Q: What does rSCAN give for Hf2SnGeO8 (space group Cmmm)?
A: The volume is 12 Å3/atom.

Task: estimate the r²SCAN result for ScHf₃C₂Se₂ (space group P3m1).
Answer: reflectance at 450 nm 36 %, reflectance at 550 nm 40 %, reflectance at 633 nm 44 % and reflectance at 650 nm 46 %

Q: What does r²SCAN give for LuAsO₄ (space group I4₁/amd) (for T = 600 K)?
A: The κ_lat (a axis) is 4.8 W/m·K, the lattice thermal conductivity along [010] is 4.8 W/m·K and the phonon thermal conductivity parallel to c is 6.0 W/m·K.

Task: estimate the r2SCAN+rVV10 and r2SCAN result for HgCdTe₂ (space group Cm).
Answer: elastic stiffness constant C46 -0.4 GPa

Q: What does rev-vdW-DF2 give for CeIn₃ (space group Pm3̄m)?
A: The Ce spin magnetic moment m_s is 0.81 μB.
In experiments on it, the ordered moment is 0.65 μB (AuCu3 type, for Ce).

Task: estimate the LDA result for a slab cut parallel to the (100) plane of TiVAl₂ (thickness ≈ 8 Å, indexed as {110} in the underlying tetragonal cell, Tl substituted for the outermost Al) (remark: doubtful).
Answer: net magnetic moment μ 0.0 μB per atom

Task: estimate the r2SCAN+rVV10 result for Cs₂HfS₃ (space group Cmcm).
Answer: √⟨u²⟩ per Cartesian component for Cs at 298 K 0.163 Å, √⟨u²⟩ per Cartesian component for Hf at 298 K 0.106 Å and √⟨u²⟩ per Cartesian component for S at 298 K 0.154 Å

Task: estimate the r2SCAN+U result for MgFe2O4 (space group Imma) (remark: in the model cell's axes, which needn't be the real crystal's).
Answer: C11 309 GPa, C12 105 GPa, C13 138 GPa, C33 269 GPa, C44 99.6 GPa and C66 62.7 GPa